Simulation summary

crystal  symmetry  system  theory  remark  result  experiment
CsCl-type AlRu  -  -  LDA  -  isotropically averaged linear thermal expansion coefficient (TEC) at 300 K 7.621 ×10⁻⁶ K⁻¹; Gruneisen gamma at 300 K 1.835; C_p(300 K) 45.68 J/(mol K); standard entropy at 298.15 K 50.32 J/(mol K)  -
TiPt2CoGe2  P-6m2  at 9 GPa  PBEsol+DMFT  -  electronic specific heat coefficient C_el/T 21.588 mJ/(mol K²)  -
cubic dizirconium carbide (Zr2C)  Fd-3m  -  r2SCAN  -  energy above the ground-state hull 0.0 meV atom⁻¹; atomization energy per atom 7.07 eV atom⁻¹; density of states at the Fermi level 0.29 per eV per atom; unenhanced Sommerfeld coefficient γ 2.04 mJ/(mol K²); theoretical density 6.16 g/cc  -
Ho2FeGa8 intermetallic  P4/mmm  -  r2SCAN  -  energy above the ground-state hull 13 meV atom⁻¹; density of states at the Fermi level 0.32 per eV per atom; unenhanced Sommerfeld coefficient γ 8.4 mJ/(mol K²); theoretical density 8.04 g/cc; total magnetic moment μ_tot excluding 4f electrons 0.00 μB per formula unit  -
Nb2CrRh intermetallic  P4/mmm  -  r2SCAN  -  energy above the ground-state hull 122 meV atom⁻¹; atomization energy per atom 5.60 eV atom⁻¹; density of states at the Fermi level 0.75 per eV per atom; unenhanced Sommerfeld coefficient γ 7.04 mJ/(mol K²); theoretical density 9.26 g/cc  -
Hf2Cr4Ge3C3  C2/c  -  r2SCAN  -  energy above the ground-state hull 47 meV atom⁻¹; atomization energy per atom 5.43 eV atom⁻¹; density of states at the Fermi level 0.47 per eV per atom; unenhanced Sommerfeld coefficient γ 13.2 mJ/(mol K²); theoretical density 8.87 g/cc; ΔE_f with SOC -0.333 eV atom⁻¹  -
YbU4N5  R-3m  -  r2SCAN  -  energy above the ground-state hull 10 meV atom⁻¹; atomization energy per atom 6.35 eV atom⁻¹; density of states at the Fermi level 0.88 per eV per atom; unenhanced Sommerfeld coefficient γ 20.8 mJ/(mol K²); theoretical density 13.55 g/cc; ΔE_f with SOC -1.607 eV atom⁻¹  -
hafnium titanium cobalt boride (HfTiCo2B6)  C2/m  periodic 2/2 multilayer  PBEsol+DMFT  -  electronic specific heat coefficient C_el/T 4.79 mJ/(mol K²)  -
gallium chromium selenide (GaCrSe3)  Pnma  -  r2SCAN  -  vibrational entropy S_vib at T = 50 K 18.5 J/(mol K); vibrational entropy S_vib at T = 100 K 56.5 J/(mol K); vibrational entropy S_vib at T = 200 K 122.0 J/(mol K); vibrational entropy S_vib at T = 298 K 167.0 J/(mol K); vibrational entropy S_vib at T = 600 K 251.0 J/(mol K); vibrational entropy S_vib at T = 1000 K 314.0 J/(mol K)  -
cobalt copper phosphide (CoCuP)  F-43m  -  PBEsol+DMFT  -  electronic specific heat coefficient C_el/T 8.535 mJ/(mol K²)  -
δ′-niobium mononitride (NbN)  P6_3/mmc  -  PBEsol+DMFT  -  electronic specific heat coefficient C_el/T 1.050 mJ/(mol K²)  NbN (phase not stated): Sommerfeld coefficient 2.6 mJ/(mol K²) (low-temperature specific heat)
copper tin phosphide (Cu4SnP10)  R3m  -  r2SCAN, harmonic, at constant volume  -  r²SCAN-calculated harmonic lattice heat capacity C_v at 298 K 318 J/(mol K)  -
Sc3Ru2 intermetallic  I4/mmm  -  r2SCAN  -  energy above the ground-state hull 0.0 meV atom⁻¹; atomization energy per atom 5.50 eV atom⁻¹; density of states at the Fermi level 0.48 per eV per atom; unenhanced Sommerfeld coefficient γ 5.70 mJ/(mol K²); theoretical density 6.11 g/cc  -
amorphous Si56C31H7O6 at 2.171 g/cm³  -  -  r2SCAN+rVV10  a learned potential made the glass  vibrational entropy (300 K) 1.59 k_B per atom; E_ZPE 96.9 meV atom⁻¹  -
Sr3Pd2Zn  Pnma  -  r2SCAN  -  energy above the ground-state hull 10 meV atom⁻¹; atomization energy per atom 3.02 eV atom⁻¹; density of states at the Fermi level 0.51 per eV per atom; unenhanced Sommerfeld coefficient γ 7.26 mJ/(mol K²); theoretical density 5.18 g/cc  -
Hf3Rh  P4/mmm  -  r2SCAN  -  energy above the ground-state hull 30 meV atom⁻¹; atomization energy per atom 6.58 eV atom⁻¹; density of states at the Fermi level 0.94 per eV per atom; unenhanced Sommerfeld coefficient γ 8.88 mJ/(mol K²); theoretical density 13.57 g/cc; ΔE_f with SOC -0.455 eV atom⁻¹  -
Ce4Y11S22  C2/m  -  r2SCAN  -  energy above the ground-state hull 0.0 meV atom⁻¹; atomization energy per atom 5.84 eV atom⁻¹; density of states at the Fermi level 0.11 per eV per atom; unenhanced Sommerfeld coefficient γ 9.2 mJ/(mol K²); theoretical density 4.17 g/cc  -
europium palladium arsenide (EuPd2As2)  I4/mmm  -  r2SCAN  -  energy above the ground-state hull 0.0 meV atom⁻¹; atomization energy per atom 4.10 eV atom⁻¹; density of states at the Fermi level 0.49 per eV per atom; unenhanced Sommerfeld coefficient γ 5.80 mJ/(mol K²); theoretical density 8.85 g/cc  -
Li2MgIrO4  P2/m  -  r2SCAN  -  energy above the ground-state hull 37 meV atom⁻¹; atomization energy per atom 4.79 eV atom⁻¹; density of states at the Fermi level 0.34 per eV per atom; unenhanced Sommerfeld coefficient γ 6.48 mJ/(mol K²); theoretical density 6.58 g/cc; ΔE_f with SOC -1.893 eV atom⁻¹  -
sodium calcium aluminum antimonide (Na3Ca3AlSb4)  P6_3mc  -  r2SCAN+rVV10  -  vibrational entropy S_vib at T = 50 K 62 J/(mol K); vibrational entropy S_vib at T = 100 K 169 J/(mol K); vibrational entropy S_vib at T = 200 K 326 J/(mol K); vibrational entropy S_vib at T = 298 K 428 J/(mol K); vibrational entropy S_vib at T = 600 K 615 J/(mol K); vibrational entropy S_vib at T = 1000 K 755 J/(mol K)  -
niobium zirconium boride (NbZrB2)  Amm2  -  PBEsol+DMFT  doubtful: differences from other cells or methods may come from unequal k-meshes, smearings or other settings  electronic specific heat coefficient C_el/T 3.676 mJ/(mol K²)  -
Ca4AuIn intermetallic  C2/c  -  r2SCAN  -  energy above the ground-state hull 77 meV atom⁻¹; atomization energy per atom 2.86 eV atom⁻¹; density of states at the Fermi level 0.70 per eV per atom; unenhanced Sommerfeld coefficient γ 9.96 mJ/(mol K²); theoretical density 3.97 g/cc; ΔE_f with SOC -0.509 eV atom⁻¹  -
hafnium cobalt boride (HfCoB3)  Cmcm  -  r2SCAN  -  energy above the ground-state hull 94 meV atom⁻¹; atomization energy per atom 6.59 eV atom⁻¹; density of states at the Fermi level 0.14 per eV per atom; unenhanced Sommerfeld coefficient γ 1.65 mJ/(mol K²); theoretical density 9.87 g/cc; ΔE_f with SOC -0.663 eV atom⁻¹  -
zinc carbodiimide (ZnCN2)  R-3m  -  r2SCAN  -  isochoric heat capacity C_V at T = 50 K 11.2 J/(mol K); isochoric heat capacity C_V at T = 100 K 32.4 J/(mol K); isochoric heat capacity C_V at T = 200 K 56.0 J/(mol K); isochoric heat capacity C_V at T = 298 K 67.6 J/(mol K); isochoric heat capacity C_V at T = 600 K 83.6 J/(mol K); isochoric heat capacity C_V at T = 1000 K 91.6 J/(mol K)  -